DFT results

Calculations on NaMg(CO₃)F (space group P6̄) with r2SCAN yield a total magnetic moment per formula unit of 0.00 μB.
Calculations on Eu3SbN (space group Pm-3m) with r2SCAN yield a total magnetic moment per formula unit of 20.99 μB.
Calculations on rubidium sodium bismuth fluoride (Rb₂NaBiF₆) (space group C2/m) with r2SCAN yield a total magnetic moment per formula unit of 0.00 μB.
Calculations on Co4GaSe8 (space group F-43m) with r2SCAN yield a total magnetic moment per formula unit of 0.00 μB.